DFT results

r2SCAN run on YZnAlGe2 in P3m1, no. 156 finished: electric field gradient V_zz at Y = 0.61 ×10²¹ V/m², η_Q(Y) = 0.00, electric field gradient V_zz at Zn = 2.23 ×10²¹ V/m², η_Q(Zn) = 0.00, Zn quadrupolar coupling constant C_Q (absolute value) = 6.59 MHz, highest ν_NQR(Zn) = 1.98 MHz
HSE06+SOC run on pyrochlore Y2Hf2O7 in Fd-3m, electrons finished: max. power factor/τ (T = 300 K) = 3.2 ×10¹⁰ W/(m K² s), max. power factor/τ (T = 600 K) = 8.5 ×10¹⁰ W/(m K² s), max. power factor/τ (T = 900 K) = 14 ×10¹⁰ W/(m K² s)
HSE06 run on Li2CeAgBi2 in P-3m1, no. 164 finished: theoretical bandgap energy = 0.4 eV
r2SCAN run on Sr2Rh3ZnSn4 in P-4m2, no. 115 finished: Drude plasma frequency = 4.24 eV, √⟨v_F²⟩ = 4.95 ×10⁵ m/s, ρλ = 14.5 ×10⁻¹⁶ Ω m², lowest plasma frequency ω_p = 2.96 eV, highest plasma frequency ω_p in any direction = 4.76 eV, electrical resistivity times electron mean free path (ρ·λ) for transport along the best axis = 11.7 ×10⁻¹⁶ Ω m²